First-principles data

We ran r2SCAN+rVV10 with HSE06 band edges on O at the F position in Sc2CF2 [P-3m1] (at the chemical potential limit most favorable to the defect) (remark: further charges may be stable) and found that its formation energy (EF = Eg/2) is 1.23 eV.

When melt-quenched amorphous Ge18Sb52Te20Se10 is calculated with r2SCAN with HSE06's shift (remark: a learned potential made the glass), the real part of the refractive index at 1550 nm is 5.374.

We ran r2SCAN meta-GGA on Er6Al2Ge7 [C2/m] and found that its elastic shear modulus is 58 GPa and its tensile modulus is 142 GPa.

When Co2MnFe3(PO4)6 [R3] is calculated with r2SCAN+U, the mean Bader charge on cobalt atoms is 1.67 e, the mean Bader charge on manganese atoms is 2.14 e, the mean Bader charge on iron atoms is 2.06 e, the mean Bader charge on phosphorus atoms is 3.90 e and the mean Bader charge on oxygen atoms is -1.46 e.

When rocksalt cobaltous oxide (+1.6% biaxial strain parallel to (110), zero out-of-plane strain) is calculated with PBEsol+SOC (remark: not the ground state), the magnetization M is 1.41 μB per atom.

When MnN2F2 [C2/m] is calculated with r2SCAN+rVV10 (remark: elastically unstable), the C11 is 82.2 GPa, the C12 is 32.1 GPa, the C13 is 13.0 GPa, the C22 is 82.0 GPa, the C23 is 14.0 GPa and the C33 is 19.9 GPa.

We ran r2SCAN meta-GGA on La3CuAu2 [Cmmm] and found that its Re εr at 633 nm wavelength is -3.1 and its dielectric loss factor ε″ at 633 nm wavelength is 17.

When ordered ZnSe0.5Te0.5 [I-42m] is calculated with GGA-PBEsol, the electron band mass is 0.08 mₑ.

We ran r2SCAN+DMFT at 600 K with a fixed double counting on TiNiSi-type MnNiGe and found that its relative change in resistivity for a tenfold reduction in the assumed scattering rate is 1 %, its DMFT power factor in the paramagnetic state at 600 K is 0.0 μW/(cm K²) and its paramagnetic DMFT electronic thermal conductivity at 600 K is 7.7 W/(m K).

When As on Al's site in Sr3AlAs3 [Cmce] (in the growth that favours it most) is calculated with r2SCAN+rVV10 with HSE06 band edges, the E_f(q = +2, EF = E_VBM) is 0.51 eV, the E_f(q = +1, EF = E_VBM) is 0.84 eV, the E_f(q = 0, EF = E_VBM) is 1.45 eV, the E_f(q = -1, EF = E_VBM) is 2.67 eV and the E_f(q = -2, EF = E_VBM) is 4.02 eV.

We ran r2SCAN meta-GGA on La5AgGa4 [P4/mmm] and found that its La 5d orbital occupancy per atom is 2.2, its La 5d-band center vs. EF (occupied states) is -1.84 eV, its La 4f orbital occupancy per atom is 0.2, its La 4f-band center vs. EF (occupied states) is -1.06 eV, its Ag 4d orbital occupancy per atom is 9.8 and its Ag 4d-band center vs. EF (occupied states) is -4.94 eV.

When RbCrUO6 [P21/c] is calculated with Boltzmann equation in r2SCAN+U (remark: without scattering by spins), the ratio of maximum to minimum directional lattice thermal conductivity at 300 K from the Boltzmann transport equation with r2SCAN+U is 2.46, the lowest directional κL at 300 K (r2SCAN+U, phonon BTE) is 0.38 W/(m K) and the isotropically averaged lattice contribution to the thermal conductivity at 300 K (DFT+U, r2SCAN functional) is 0.70 W/(m K).